First-principles data

At the r²SCAN level, Sc3MgZn8 (R3m) shows a formation energy from the elements of -0.3 eV per atom.
At the r²SCAN level, BaPdAu2 (R-3m) shows a formation energy from the elements of -0.6 eV per atom.
At the r²SCAN+U+rVV10 level, Ca₅MnCl₁₂ (C2/m) shows a formation energy from the elements of -2.5 eV per atom.
At the r²SCAN level, K₂IrOs₃O₁₂ (C2) shows a formation energy from the elements of -1.3 eV per atom.
At the r²SCAN+rVV10 level, Sr₂As (R3̄m) shows a formation energy from the elements of -1.0 eV per atom.
At the PBEsol level, SrYNO (P4/mmm) shows a formation energy from the elements of -2.2 eV per atom.
According to r²SCAN, LaCuGa (P6₃/mmc) has a formation energy from the elements of -0.5 eV per atom.
At the PBEsol level, CoNiSn (P6̄2m) shows a formation energy from the elements of 0.1 eV per atom.
According to HSEsol, In4(P2S6)3 (P21/c) has a formation energy from the elements of -0.5 eV per atom.
According to PET-MAD-S 1.6 (machine-learned potential), HfTiMo2N4 (P2/m) has a formation energy from the elements of -1.1 eV per atom.
At the r²SCAN level, Li₃Tb₂SbS₆ (C2/m) shows a formation energy from the elements of -1.7 eV per atom.
According to PBEsol, UCuP₂ (P4/nmm) has a formation energy from the elements of -0.6 eV per atom.
According to SOGGA, YCoNiAs2 (P4/nmm) has a formation energy from the elements of -0.9 eV per atom.
At the LAK level, BaSrAg₂O₈ (P1) (remark: doubtful: it includes the strain energy of another functional's geometry) shows a formation energy from the elements of -1.1 eV per atom.
At the r²SCAN+rVV10 level, gadolinium oxynitrate (Aem2) shows a formation energy from the elements of -1.8 eV per atom.
According to r²SCAN, LaThRu2 (I-4m2) has a formation energy from the elements of -0.3 eV per atom.